At the r2SCAN+rVV10 level, defect chalcopyrite zinc indium telluride shows a magnetic moment of 0.00 μB/formula unit.
According to r2SCAN+U, cubic lanthanum titanium trioxide has a total spin moment of 0.93 μB per formula unit.
According to r2SCAN, the Hf-Zr compound HfZr2 (#63) has a net magnetic moment per f.u. of 0.00 μ_B.
At the r2SCAN level, zinc diphosphide (#44) shows a magnetic moment of 0.00 μB/formula unit.
At the r2SCAN level, KCO (I4/mmm) shows a net magnetic moment of 0.00 μB per formula unit.
At the r2SCAN level, thallium cadmium vanadium oxide (TlCdVO4) (#1) shows a total magnetic moment of 0.00 μB/formula unit.
According to r2SCAN, Sc4TiNbIn6 (I4/mmm) (remark: doubtful: two programs disagree under PBEsol; another spin order may be lower) has a magnetic moment of 2.30 μB per formula unit.
At the r2SCAN level, lanthanum titanium vanadium oxide (La4Ti2VO12) (#2) (remark: another spin order may be lower) shows a magnetic moment of 1.01 μB per formula unit.
At the r2SCAN+rVV10 level, Hg2CdSe2S (Imm2) shows a net moment of 0.00 μB/formula unit.
According to r2SCAN+U, strontium vanadium oxide (SrV3O7) (#62) has a total spin moment of 0.00 μB/formula unit.
At the r2SCAN level, boron(III) fluoride (#14) shows a total spin moment per formula unit of 0.00 μB.
At the PBE level, the Ce-Ir compound Ce2Ir7 (#166) shows a magnetic moment of 0.00 μB/formula unit.
At the r2SCAN+rVV10 level, cesium cobalt selenide (Cs2CoSe2) (#72) shows a total magnetic moment per formula unit of 0.00 μB.
At the PBEsol level, YbMn2Ge2 (I4/mmm) (remark: not the ground state; 4f moments left out) shows a M_tot of 3.96 μB per formula unit.
At the PBEsol level, Ta6Co5Cu (Immm) (remark: another spin order may be lower) shows a total magnetic moment of 8.20 μB per formula unit.
According to r2SCAN+rVV10, TaMoSe4 (R3m) has a total spin moment per formula unit of 0.67 μB.
At the PBE level, lithium cobalt iron germanide (LiCo3Fe3Ge4) (#160) (remark: another spin order may be lower) shows a total spin moment per formula unit of 5.90 μB.
At the r2SCAN level, potassium rhodium phosphide (K2Rh4P3) (#139) shows a magnetic moment per formula unit of 0.00 μB.
At the r2SCAN level, CdZn4Te5 (R3m) shows a net moment of 0.00 μB/formula unit.
At the r2SCAN level, scandium oxide (Sc5O2) (#15) shows a total spin moment per formula unit of 0.00 μB.
At the r2SCAN+U level, orthorhombic chromium(III) molybdate (#60) shows a M_tot of 0.00 μB per formula unit.
At the vdW-DF-cx level, PdCrTe4 (P2/m) (remark: other calculations of this phase find no net moment) shows a magnetic moment per formula unit of 2.65 μB.
At the revPBE level, the Mn-Co-Pd compound MnCoPd2 (#47) (remark: another spin order may be lower) shows a magnetic moment of 6.36 μB per formula unit.
According to PBE+D3, rock salt europium monotelluride has a magnetic moment of 6.99 μB per formula unit.
According to r2SCAN, RbIrAs (P4/nmm) has a magnetic moment of 0.00 μB per formula unit.
At the r2SCAN+rVV10 level, CaZnUO5 (P-1) shows a total spin moment of 0.00 μB/formula unit.
According to AM05, manganese zinc selenide (MnZnSe2) (#166) (remark: not the ground state) has a magnetic moment of 4.85 μB per formula unit.
At the r2SCAN level, the Ti-Ta-Mn compound TiTaMn4 (#216) shows a net magnetic moment of 0.00 μB per formula unit.
At the r2SCAN level, magnesium palladium sulfide (MgPdS) (#216) shows a total magnetic moment of 0.00 μB/formula unit.
At the r2SCAN+U level, NiCrO7Se (#4) shows a total spin moment of 0.00 μB per formula unit.
At the r2SCAN+rVV10 level, sodium beryllium chromium telluride (NaBeCrTe3) (#63) shows a magnetic moment per formula unit of 3.01 μB.
At the PBEsol level, Ti2W3O12 (Pbcn) (remark: another spin order may be lower) shows a total magnetic moment of 1.86 μB/formula unit.